First-principles data

We ran DFT (LDA) on triclinic CsSiS$_{3}$ [#2] (remark: doubtful: it includes the strain energy of another functional's geometry) and found that its ΔH$_{f}$ is -1.1 eV per atom.